| Formula | Symmetry | Case | Functional | Remark | Result |
|---|---|---|---|---|---|
| Al3PSb2 | P3m1, No. 156 | on the lattice of Al3PAs2 | PBEsol | - | avg. NN distance rNN 2.389 angstrom; mean bond length between the Sb site and its 4 nearest neighbours 2.493 angstrom |
| Mg2FeSnO6 | R3, No. 146 | - | r2SCAN+U | the magnetic order is undecided | net magnetic moment μ 0.40 μ_B/atom |